C4H8ClN [No. 14] by r2SCAN+rVV10 shifted to the HSE06 gap -> long-wavelength refractive index 1.61, high-frequency dielectric constant 2.61, 589 nm refractive index 1.63, birefringence Δn at long wavelengths 0.194, 589 nm birefringence 0.209, constringence 46
C6H5BrN2 [No. 14] by r2SCAN+rVV10 shifted to the HSE06 gap -> long-wavelength refractive index 1.84, high-frequency dielectric constant 3.40, 589 nm refractive index 1.94, birefringence Δn at long wavelengths 0.394, 589 nm birefringence 0.421, threshold energy for direct absorption of 1 per micrometer 2.72 eV
SmTbN2 (samarium terbium nitride) [No. 166] by r2SCAN shifted to the HSE06 gap -> long-wavelength refractive index 3.36, high-frequency dielectric constant 11.3, 589 nm refractive index 2.81, birefringence Δn at long wavelengths 0.011, 589 nm birefringence 0.006, threshold energy for direct absorption of 1 per micrometer 1.01 eV
NH4MnBr3 [P63] by r2SCAN+U+rVV10 shifted to the HSE06 gap -> long-wavelength refractive index 1.81, high-frequency dielectric constant 3.29, 589 nm refractive index 1.85, birefringence Δn at long wavelengths 0.009, 589 nm birefringence 0.010, constringence 30
Cs4SnO4 (cesium tin oxide) [No. 14] by r2SCAN+rVV10 shifted to the HSE06 gap -> long-wavelength refractive index 1.79, high-frequency dielectric constant 3.20, 589 nm refractive index 1.83, birefringence Δn at long wavelengths 0.014, 589 nm birefringence 0.016, constringence 30
CuMgMn3O8 (copper magnesium manganese oxide) [No. 12] by r2SCAN+U shifted to the HSE06 gap -> long-wavelength refractive index 2.36, high-frequency dielectric constant 5.59, 589 nm refractive index 2.60, birefringence Δn at long wavelengths 0.189, 589 nm birefringence 0.350, threshold energy for direct absorption of 1 per micrometer 2.50 eV
Ba3FeNb2O9 (barium iron niobium oxide) [No. 12] by r2SCAN+U shifted to the HSE06 gap -> long-wavelength refractive index 2.23, high-frequency dielectric constant 4.95, 589 nm refractive index 2.37, birefringence Δn at long wavelengths 0.038, 589 nm birefringence 0.087, threshold energy for direct absorption of 1 per micrometer 2.31 eV
Sm10S19 (samarium sulfide) [No. 86] by r2SCAN shifted to the HSE06 gap -> long-wavelength refractive index 2.80, high-frequency dielectric constant 7.84, 589 nm refractive index 3.11, birefringence Δn at long wavelengths 0.230, 589 nm birefringence 0.376, threshold energy for direct absorption of 1 per micrometer 2.34 eV
YCrCl6 (yttrium chromium chloride) [No. 5] by r2SCAN+U+rVV10 shifted to the HSE06 gap -> long-wavelength refractive index 1.84, high-frequency dielectric constant 3.37, 589 nm refractive index 1.88, birefringence Δn at long wavelengths 0.040, 589 nm birefringence 0.045, constringence 28
Pb8Zr5Ti3O24 (lead zirconium titanium oxide) [No. 6] by r2SCAN shifted to the HSE06 gap -> long-wavelength refractive index 2.34, high-frequency dielectric constant 5.50, 589 nm refractive index 2.43, birefringence Δn at long wavelengths 0.052, 589 nm birefringence 0.062, constringence 21
Li3Mg5SnAs3 (lithium magnesium tin arsenide) [No. 160] by r2SCAN shifted to the HSE06 gap -> long-wavelength refractive index 2.98, high-frequency dielectric constant 8.87, 589 nm refractive index 3.55, birefringence Δn at long wavelengths 0.055, 589 nm birefringence 0.171, threshold energy for direct absorption of 1 per micrometer 1.87 eV
austinite calcium zinc arsenate hydroxide by r2SCAN shifted to the HSE06 gap -> long-wavelength refractive index 1.76, high-frequency dielectric constant 3.10, 589 nm refractive index 1.78, birefringence Δn at long wavelengths 0.026, 589 nm birefringence 0.027, constringence 54 [experiment: refractive index 1.759 (austinite, at 589 nm, least principal value)]